Calculated properties

compound & symmetry & method & result \\
\hline
Sc3P2Te & P63/mmc & r2SCAN & plasma frequency 3.0 eV; v$_F$,rms 0.52 ×10⁶ m/s; total density of states at E$_F$ (spin up + spin down) 0.27 per eV per atom; λ$_e$-ph 0.13; electron–phonon transport coupling constant λ$_{tr}$ 0.16; phonon energy at which the cumulative transport electron-phonon coupling reaches half its total 26 meV \\
312 MAX phase Ti$_3$SnC$_2$ & - & PBEsol with spin–orbit coupling & plasma energy ħω_p along a 4.1 eV; plasma energy along the c axis 3.5 eV \\
NbNi3 & Pmmn & r2SCAN & plasma energy ħω_p along a 3.7 eV; plasma frequency along the b axis 3.9 eV; plasma energy along the c axis 2.8 eV \\
Hf3Rh2In3 & P-62m & r2SCAN & plasma frequency 3.7 eV; v$_F$,rms 0.50 ×10⁶ m/s; total density of states at E$_F$ (spin up + spin down) 0.41 per eV per atom; λ$_e$-ph 0.32; electron–phonon transport coupling constant λ$_{tr}$ 0.35; phonon energy at which the cumulative transport electron-phonon coupling reaches half its total 12 meV \\